Calculated properties

formula  space group  theory  real relative permittivity (n² − k²) at 633 nm  imaginary part of the relative permittivity at 633 nm
PdRu₂Ta  P4/mmm, no. 123  r2SCAN  12  41
La₄AsTeSe₂  P2/m, no. 10  r2SCAN+rVV10  2.5  2.0
ZnAu₁₂Ag₃  P4/mmm, no. 123  r2SCAN  -14  2.9
Au₂Pd₉Nb  P4/mmm, no. 123  r2SCAN  -10  24
ZnCuPd₂  P4/mmm, no. 123  r2SCAN  -8.3  18
Al₂RuSc  P2₁/m, no. 11  r2SCAN  0.24  20
Sn₃AlZr₂  Amm2, no. 38  r2SCAN  9.6  24
SnInLa₆  P4/mmm, no. 123  r2SCAN  -9.7  21
Ru₇V₃  Immm, no. 71  r2SCAN  -1.5  56
La₃Si₂O  C2/c, no. 15  r2SCAN  8.5  13
SnSrSi  C2/m, no. 12  r2SCAN  13  14
Al₄ScCa  F4̄3m, no. 216  r2SCAN  9.7  28
BaAu6Si2  P4/mmm  r2SCAN  -3.4  19
SnZn₄Au₃Ca₂  P4̄m2, no. 115  r2SCAN  -11  20
SrIr3Zn2  P6/mmm  r2SCAN  -9.4  27
InCu₂Pd₈  C2/m, no. 12  r2SCAN  -9.9  19
AuHf₄SiC₂  P6̄m2, no. 187  r2SCAN  2.3  13
BiZr₂Sb  P6₃/mmc, no. 194  r2SCAN+rVV10  2.7  15
Ir₃Ni  P4/mmm, no. 123  r2SCAN  -24  35
AlGa₂Ru₃  Cmmm, no. 65  r2SCAN  -1.7  3.7
Ga₁₂IrLa₄  Im3̄m, no. 229  r2SCAN  -4.8  29
Zr₂YCa₃N₆  C2/m, no. 12  r2SCAN  8.9  3.7
VTiN₂  P4/mmm, no. 123  r2SCAN  -13  19
Ti4Fe  I4/mmm  r2SCAN  6.5  25